{"formula": "Pt2Co3Si10", "sg": "R-3m", "xc": "PBE", "volume of the unit cell (hexagonal axes, Z = 3) [Å³]": 637.9}
{"formula": "SrAg4Zn", "sg": "P-6m2", "xc": "rMS-RPBEl", "unit cell volume (6 atoms) [Å³]": 128.0}
{"formula": "CuAgV2O6", "sg": "Immm", "xc": "PET-MAD-S 1.6 (machine-learned potential)", "unit cell volume [Å³]": 390.9, "number of formula units Z": 4}
{"formula": "Pt2Cu3", "sg": "R-3m", "xc": "EAM (force field)", "volume of the unit cell (hexagonal axes, Z = 3) [Å³]": 196.8}